First-principles data

Ni3Sn7 in #229; PBEsol with the coupling to phonons; electronic heat capacity coefficient γel: 21.94 mJ/(mol K²)